When Pt_W in Ge2 W1 in I4/mmm (1 in every 9 substituted) is calculated with DFT (PBEsol), the ΔE_sub is 0.84 eV. We ran hybrid DFT (HSE06) on O7 Rb2 U2 in P21/c and found that its theoretical E_g (direct) is 3.64 eV, its theoretical electronic band gap E_g with SOC included is 3.14 eV and its theoretical lowest direct energy gap with spin–orbit effects is 3.14 eV.